Calculated properties

PET-MAD-S 1.6 (machine-learned potential) run on ordered CdGe0.5Si0.5Sb2 in I-4 finished: unit-cell volume = 493.1 Å³, number of atoms in the cell = 16
r2SCAN+rVV10 run on Rh2BiO3F3 in P31m finished: unit-cell volume = 120.8 Å³, number of formula units Z = 1
HSE06 run on Ti2Pd3 in C2/m (remark: doubtful: it relaxed to a cell whose proportions differ from the given one's by over 8%) finished: volume of the conventional unit cell (10 atoms) = 152.2 Å³
PET-MAD-S 1.6 (machine-learned potential) run on Al3PdSr in Fmm2 finished: unit cell volume = 419.5 Å³, number of atoms in the cell = 20
r2SCAN run on In2S2Se in I4_1md finished: unit cell volume (Z = 4) = 625.1 Å³
PET-MAD-S 1.6 (machine-learned potential) run on ordered In0.5Ga0.5P in P3m1 finished: unit cell volume = 91.80 Å³, number of atoms in the cell = 4
r2SCAN run on VBiO5 in C2/c finished: unit cell volume (Z = 4) = 439.6 Å³
PBE run on Fe2Si5 in P4/mmm finished: cell volume V (Z = 2) = 185.1 Å³
MACE-MPA-0 (machine-learned potential) run on WTaCO in P3m1 finished: unit cell volume (4 atoms) = 50.46 Å³
PBEsol run on CuMgO2 in Cmme finished: volume of the unit cell = 149.3 Å³, number of formula units Z = 4, volume per atom = 9.332 Å³
HSE06 run on HgO2 in Pbca finished: unit-cell volume = 191.0 Å³, number of atoms in the cell = 12
PBEsol run on InGaBP3 in P63mc finished: unit cell volume = 224.5 Å³, number of formula units Z = 2
r2SCAN run on SrZnSnP2O8 in P-1 finished: unit-cell volume = 373.1 Å³, number of atoms in the cell = 26
PET-OMat-S (machine-learned potential) run on Ta4V2C3N3 in P3m1 finished: unit cell volume = 125.9 Å³, number of formula units Z = 1
r2SCAN run on Ac3Os in R-3 finished: unit-cell volume (hexagonal axes, Z = 6) = 1012 Å³
Stillinger-Weber (force field) run on Zn6Te5S in P31m finished: cell volume (12 atoms) = 321.1 Å³
HSE06 run on Mg3HgTeSe3 in Imm2 finished: unit-cell volume (32 atoms) = 918.0 Å³
PBE+U run on CaSrTi2O6 in P4mm (remark: doubtful) finished: unit cell volume (10 atoms) = 121.4 Å³, volume per atom = 12.14 Å³
PET-MAD-S 1.6 (machine-learned potential) run on Si7C in Pmm2 finished: volume of the conventional unit cell (Z = 1) = 137.8 Å³
PET-MAD-S 1.6 (machine-learned potential) run on Bi2BeK2Cs2 in R-3m finished: unit cell volume (hexagonal axes) = 1019 Å³, number of formula units Z = 3, volume per atom = 48.54 Å³
rev-vdW-DF2 run on Po6Bi2As4Se3 in C2/m finished: unit cell volume = 914.0 Å³, number of formula units Z = 2
LDA run on LaAg2Mg in Fm-3m finished: cell volume = 351.2 Å³, number of formula units Z = 4, volume per atom = 21.95 Å³
PBE+D3(BJ) run on ordered WVS2.5Se1.5 in P3m1 finished: unit cell volume = 215.2 Å³, number of atoms in the cell = 12, volume per atom = 17.93 Å³
PBEsol run on GaN in P-6m2 finished: unit-cell volume (2 atoms) = 19.92 Å³, volume per atom = 9.959 Å³
rigid-ion Morse (force field) run on Zr2Sc2O7 in C2/m finished: conventional cell volume = 331.2 Å³, number of formula units Z = 2
HSE06 run on Zn2Pd3Hf in P4/mmm finished: unit cell volume (Z = 1) = 94.44 Å³
r2SCAN run on Mo2V in Cmcm finished: unit cell volume (12 atoms) = 177.2 Å³
HSE06 run on Mg3WO6 in Ia-3 finished: volume of the unit cell = 859.2 Å³, number of atoms in the cell = 80
r2SCAN run on GaV in Cmmm finished: conventional cell volume (Z = 2) = 54.94 Å³, volume per atom = 13.74 Å³
LDA run on PtS2 in Fd-3m finished: unit-cell volume (Z = 16) = 956.6 Å³
HISS run on InV3 in P4/mmm finished: unit cell volume (Z = 1) = 59.13 Å³, volume per atom = 14.78 Å³
SevenNet-0 (machine-learned potential) run on HfSrO3 in Pnma finished: unit-cell volume (20 atoms) = 277.7 Å³, volume per atom = 13.88 Å³